DFT results

At the r2SCAN+rVV10 level, Y5RuSb2 (Pnma) shows a mean Bader atomic volume of yttrium of 18.6 Å3, a mean Bader atomic volume of ruthenium of 38.1 Å3 and a mean Bader atomic volume of antimony of 40.9 Å3. At the r²SCAN level, TiCoNiRh (Pmmm) shows a mean Bader atomic volume of titanium of 8.9 Å3, a mean Bader atomic volume of cobalt of 12.0 Å3, a mean Bader atomic volume of nickel of 12.5 Å3 and a mean Bader atomic volume of rhodium of 16.6 Å3. At the r²SCAN level, Ag6AuIn2 (C2/m, no. 12) shows a mean Bader atomic volume of silver of 17.9 Å3, a mean Bader atomic volume of gold of 21.4 Å3 and a mean Bader atomic volume of indium of 17.8 Å3. According to r²SCAN, La2Ru2CP2 (C2/m, no. 12) has a mean Bader atomic volume of lanthanum of 21.1 Å3, a mean Bader atomic volume of ruthenium of 16.9 Å3, a mean Bader atomic volume of carbon of 12.4 Å3 and a mean Bader atomic volume of phosphorus of 20.3 Å3.